First-principles data

In₄BiTe₂ [I4₁/amd], (103) surface plane
functional: r²SCAN
remark: on (103), O next to In, H to Te
r2SCAN activation energy for dissociation of adsorbed H₂O: 1.03 eV
r2SCAN activation energy for H₂O dissociation from the gas phase: 0.62 eV
r2SCAN saddle-point energy for H₂O dissociation: 0.622 eV